Calculated properties

r2SCAN+rVV10 run on La3MgAlTe7 [P63] finished: compression modulus = 40 GPa
PBEsol run on CrPd3Cu3 intermetallic [P6_3/m, no. 176] (remark: not the ground state) finished: compression modulus = 172 GPa